DFT results

Q: What does DFT-r2SCAN give for CsCu4S3 (P4/mmm)?
A: The magnetic moment per formula unit is 0.00 μB.

Task: estimate the DFT-HSE06 result for As2O5 (P21/c).
Answer: magnetic moment per formula unit 0.00 μB

Q: What does DFT-r2SCAN give for CuMnZrS4 (Imma)?
A: The magnetic moment per formula unit is 4.00 μB.

Q: What does DFT-r2SCAN give for Ba2LuScH2O4 (P3121)?
A: The magnetic moment per formula unit is 0.00 μB.

Task: estimate the r2SCAN+rVV10 result for Sn2As (P-3m1).
Answer: magnetic moment per formula unit 0.00 μB

Task: estimate the DFT-PBEsol result for V3CoGaTe8 (R3m) (remark: doubtful: the cell's symmetry or starting geometry may have kept it from a lower structure; another spin order may be lower).
Answer: magnetic moment per formula unit 4.77 μB

Q: What does DFT-r2SCAN give for Th2Ir2In (P4/mbm)?
A: The magnetic moment per formula unit is 0.00 μB.

Q: What does DFT-r2SCAN give for NaRh6As4 (P-6m2)?
A: The magnetic moment per formula unit is 0.00 μB.

Task: estimate the DFT-PBE result for GeTa3Te6 (Cmc21).
Answer: magnetic moment per formula unit 0.00 μB

Q: What does DFT-r2SCAN give for Ag4CdSn (F-43m)?
A: The magnetic moment per formula unit is 0.00 μB.

Q: What does DFT-r2SCAN give for Ir9HgGa8 (P4/nmm)?
A: The magnetic moment per formula unit is 0.00 μB.

Task: estimate the DFT-r2SCAN result for BiVO4 (I41/acd).
Answer: magnetic moment per formula unit 0.00 μB

Task: estimate the r2SCAN+U result for MnCrF5 (C2/c) (remark: the magnetic order is undecided).
Answer: magnetic moment per formula unit 8.00 μB

Q: What does r2SCAN+U give for CuMg14CoO16 (Pmmm)?
A: The magnetic moment per formula unit is 0.00 μB.

Task: estimate the DFT-r2SCAN result for Fe3In5O12 (P-6m2).
Answer: magnetic moment per formula unit 0.00 μB

Q: What does r2SCAN+rVV10 give for Ga2Ge3Bi5 (P1)?
A: The magnetic moment per formula unit is 0.00 μB.